First-principles data

Formula & Symmetry & Case & Functional & Remark & Result \\
\hline
La$_{6}$Mg$_{23}$P & #225 & - & r²SCAN & - & frequency-pressure slope of the highest phonon mode 9.9 cm-1/GPa; Grüneisen parameter of the highest-frequency mode 1.36; lowest mode Grüneisen parameter γ$_{i}$, excluding modes below 50 cm-1 0.6; bulk modulus B 41 GPa \\
CrRh$_{9}$Pt$_{2}$ & #123 & - & r²SCAN & - & saturation magnetic polarisation J$_{s}$ 0.045 T; P(E$_{F}$) 5 % \\
BaTi2O5 & Pnma & holes & HSE06 + spin-orbit coupling & The holes are so heavy that they may hop rather than move in bands, which the calculation assumes & Seebeck coefficient S at T = 300 K and doping concentration 1e+18 cm⁻³ 766 μV/K; Seebeck coefficient S at T = 300 K and doping concentration 1e+19 cm⁻³ 567 μV/K; Seebeck coefficient S at T = 300 K and doping concentration 1e+20 cm⁻³ 369 μV/K; Seebeck coefficient S at T = 300 K and doping concentration 1e+21 cm⁻³ 169 μV/K \\
Y$_{8}$GeAs$_{4}$S$_{3}$ & #166 & - & r²SCAN & - & mean energy of the filled arsenic 4s states measured from the Fermi level -11.19 eV; As 4p electron count per atom (filled states) 4.0; mean energy of the filled arsenic 4p states measured from the Fermi level -3.08 eV; S 3p electron count per atom (filled states) 4.7; mean energy of the filled sulfur 3p states measured from the Fermi level -5.02 eV \\
NaY(SO$_{4}$)$_{2}$ & #11 & - & r²SCAN & - & formation enthalpy -2.2 eV per atom \\
NbO(AsO$_{4}$) & #85 & (0 0 1) facet & r²SCAN+rVV10 & - & specific surface energy 0.6 J/m2 \\
amorphous nickel-aluminum-niobium-tantalum (61 at.% Ni, 25 at.% Al, 9 at.% Nb and 5 at.% Ta) & - & - & r²SCAN & a learned potential made the glass; some cells are partly ordered; this method failed its lab check & κ$_{total}$(600 K) 10.0 W/(m·K) \\
CuAs$_{2}$Se & #156 & - & r²SCAN+rVV10 & - & interband ε$_{2}$ at 0.5 eV 35; interband ε$_{2}$ at 0.75 eV 19; interband ε$_{2}$ at 1 eV 5.1; interband ε$_{2}$ at 1.25 eV 4.6; interband ε$_{2}$ at 1.5 eV 6.6; interband ε$_{2}$ at 2 eV 10 \\